First-principles data

Within r²SCAN, Ca<sub>3</sub>MgCu (P2<sub>1</sub>/m) is found to have an electronic DOS at the Fermi energy of 0.79 per eV per atom.
Within rSCAN, IrCuPt<sub>4</sub> (I422) (lattice parameters set to IrCuAl<sub>4</sub> values) is found to have a DOS within ~0.2 eV of E<sub>F</sub> of 1.081 states/eV per atom.